## In2La3Zn in P4/mmm, +2.25% biaxial strain in the (001) plane
WC results
lowest optical phonon frequency at Γ (imaginary shown as negative): 58.32 cm^-1

## Cl6KMnNa2 in P1
r²SCAN+U+rVV10 results
electron effective mass for density of states calculations: 7.8 m_e
effective density of states in the conduction band at 300 K: 5.5e+20 per cm³
gap to the next-higher conduction band in the same spin channel: 4.62 eV
exchange splitting between the conduction band minima of the two spin channels: 2.70 eV
effective mass of holes: 15 m_e
hole DOS effective mass: 10 m_e

## Co2F9K3Tl in P-3m1
r²SCAN+U shifted to the HSE06 gap results
theoretical excess of the optical onset over the energy gap: 0.34 eV
lowest photon energy with direct absorption coefficient α_dir ≥ 10 μm⁻¹: 2.95 eV
absorption coefficient at 589 nm from direct transitions: 0.54 per μm
ideal solar cell efficiency for a 0.5 μm thick absorber with direct absorption only: 17.1 %

## CrGa2Ni2 in P-3m1
DFT-r2SCAN results
largest atom-resolved magnetic moment: 3.05 Bohr magnetons
magnetisation μ0M: 0.00 T
absolute DOS spin polarization at EF: 0.00 %
energy advantage of parallel spin alignment over the best alternative arrangement: -32 meV per magnetic atom

## Ge2Si in Imm2, -3% uniaxial strain along [001]
DFT-PBEsol results
energy difference ΔE with respect to the unstrained lattice: 6.219 meV/atom
uniaxial stress σ (positive in tension): -2.945 GPa

## NaLiTeO4 in I-4, +0.8% uniaxial strain along [110]
B3LYP results
theoretical direct band gap: 5.092 eV
energy difference ΔE with respect to the unstrained lattice: 0.079 meV/atom
uniaxial stress σ (positive in tension): 0.190 GPa

## YScSn2 in Pmc21
DFT-r2SCAN results
interband ε2 at 3 eV: 15
interband ε2 at 5 eV: 10

## AgCu2Lu3O6 in C2/m
DFT-r2SCAN results
remark: doubtful
orientationally averaged effective hole mass (harmonic average): 4.468 m_e

## Bi2SnSr2 in P4/mbm
r²SCAN+rVV10 results
Vzz at the Sr nucleus: 2.39 ×10²¹ V/m²
(Vxx − Vyy)/Vzz at the Sr site: 0.18
unsigned quadrupole coupling constant (QCC) of Sr: 17.7 MHz
highest pure quadrupole resonance frequency of strontium: 2.94 MHz
Vzz at the Sn nucleus: -19.6 ×10²¹ V/m²
(Vxx − Vyy)/Vzz at the Sn site: 0.00

## ClF6Rb in R-3
DFT-r2SCAN results
valence-band separation Ev1 − Ev2: 1.46 eV

## Al2As2InP in I-4m2
PET-MAD-S 1.6 (machine-learned potential) results
Hill shear modulus: 37.05 GPa
VRH Young's modulus: 93.82 GPa
c11: 123.2 GPa
c12: 27.41 GPa
c13: 50.13 GPa
c33: 99.95 GPa

## La2PtSr in R-3m
DFT-r2SCAN results
first-neighbor distance r(La–Pt): 2.93 Å
shortest Sr–Sr distance: 4.27 Å